Calculated properties

With BEEF-vdW, we obtain for MgRh3CaSr (space group R3m) a conventional cell volume (hexagonal axes, 18 atoms) of 362.6 Å³.
With r²SCAN+rVV10, we obtain for smithsonite (zinc(II) carbonate) (space group R-3c) a unit-cell volume (hexagonal axes, 30 atoms) of 276.9 Å³.
With PBE, we obtain for cobalt monoaluminide (CoAl) (space group P6_3/mmc) a unit cell volume (Z = 2) of 49.33 Å³.
With HSE06, we obtain for dibismuth tetroxide (BiO2) (space group P4_2/mnm) a unit cell volume of 90.96 Å³ and a number of atoms in the cell of 6.
With r²SCAN+rVV10, we obtain for NpNa2KI6 (space group R3) a cell volume (hexagonal axes) of 1241 Å³, a number of atoms in the cell of 30 and a volume per atom of 41.37 Å³.
Calculations on AgTe2Se3 (space group I4/mmm) with r²SCAN+rVV10 yield a unit cell volume of 305.2 Å³ and a number of atoms in the cell of 12.
With r²SCAN, we obtain for Ir2RhTe6 (space group C2/m) a volume of the conventional unit cell of 436.4 Å³ and a number of formula units Z of 2.
Calculations on CrAgP2Se6 (space group C2) with r²SCAN+rVV10 yield a cell volume (20 atoms) of 466.1 Å³ and a volume per atom of 23.30 Å³.
With SevenNet-0 (machine-learned potential), we obtain for Pt5Co (space group P4/mmm) a volume of the unit cell (6 atoms) of 90.45 Å³.
With r²SCAN, we obtain for SnRuSc2 (space group P4/mmm) a unit-cell volume (4 atoms) of 78.92 Å³.
With r²SCAN, we obtain for GaLuC (space group Cmcm) a volume of the unit cell of 180.1 Å³, a number of atoms in the cell of 12 and a volume per atom of 15.01 Å³.
With PBEsol, we obtain for double perovskite Ba2ScNbO6 (space group Fm-3m) a unit cell volume of 549.5 Å³, a number of atoms in the cell of 40 and a volume per atom of 13.74 Å³.
Calculations on MoZn2Al (space group P4/mmm) with OFR2 yield a volume of the conventional unit cell of 56.24 Å³ and a number of formula units Z of 1.
With r²SCAN, we obtain for W6BaBr3Cl11 (space group P2_1) a unit-cell volume of 1308 Å³ and a number of formula units Z of 2.
Calculations on BaSiP2O8 (space group C2/m) with r²SCAN yield a conventional cell volume of 300.0 Å³, a number of atoms in the cell of 24 and a volume per atom of 12.50 Å³.
Calculations on B5P3Sb2 (space group R3m) with PBEsol0 yield a volume of the conventional unit cell (hexagonal axes, Z = 3) of 414.5 Å³ and a volume per atom of 13.82 Å³.